{"compound": "body-centered tetragonal Sn", "space_group": "I4/mmm", "system": "(101) surface, 12.8 Å film", "method": "WC", "remark": "doubtful: it includes the strain energy of another functional's geometry", "specific surface energy [J m⁻²]": 0.48, "measured": "Sn (I41/amd): mean surface energy 0.685 J/m² (in Sn vapour, wire stretching)"}
{"compound": "triclinic AgH4MoNSe4", "space_group": "P1", "method": "r²SCAN + spin-orbit coupling", "magnitude of the valence-band spin splitting [meV]": 37, "α (VB spin splitting) [eV Å]": 0.27, "conduction-electron spin splitting [meV]": 2, "k-linear conduction-band spin-splitting coefficient [eV Å]": 0.07}